Simulation summary

At the PET-OMat-S (machine-learned potential) level, TiMo2NbO8 [C2/m] (remark: not the ground state) shows a unit cell volume (24 atoms) of 287.0 Å³.
At the r2SCAN+rVV10 level, YCoGaTe5 [P4/nmm] shows a unit cell volume (16 atoms) of 407.8 Å³ and a volume per atom of 25.49 Å³.
According to DFT (r2SCAN), CsCeReN4 [P2_1/m, No. 11] has a unit cell volume (14 atoms) of 291.9 Å³ and a volume per atom of 20.85 Å³.
At the r2SCAN+rVV10 level, AuTlSb [Pna21] shows a unit cell volume of 628.6 Å³, a number of atoms in the cell of 24 and a volume per atom of 26.19 Å³.
According to DFT (PBEsol), AgLiH2O2 [Pm, No. 6] has a unit cell volume of 60.99 Å³ and a number of atoms in the cell of 6.
At the DFT (PBEsol) level, KAuS [Cmcm, No. 63] shows a unit cell volume (Z = 4) of 322.8 Å³.
According to SevenNet-l3i5 (machine-learned potential), ZrTi2N3 [Immm, No. 71] has a unit cell volume of 126.1 Å³ and a number of atoms in the cell of 12.
At the DFT (PBEsol) level, Zr2Mn3Ge4 [Fmmm, No. 69] shows a unit cell volume of 541.2 Å³ and a number of atoms in the cell of 36.